Computed values

Crystal	Symmetry	Theory	Total magnetic moment [μB/formula unit]
Hg2WTe2O8	P-1	r²SCAN	0.00
Sr2TiMoO6	I4/m	PBEsol	0.00
Bi8As16O35	P1	r2SCAN+rVV10	0.00
LaBi3Te6	C2/m	HSE06	0.00
Nb5Al	Cmmm	r²SCAN	0.00
lacunar spinel GaV4Se8	F-43m	r²SCAN	5.00
Ba15SrBi8Al8O48	F-43m	r²SCAN	0.00
In4GaP5	C2	HSE06	0.00
FeGa2Al6	P-62m	LDA	0.23
YSeCl	Pmmn	r2SCAN+rVV10	0.00
AgPd(SO4)2	C2/m	r²SCAN	0.00
TlRuF6	R-3	r²SCAN	0.00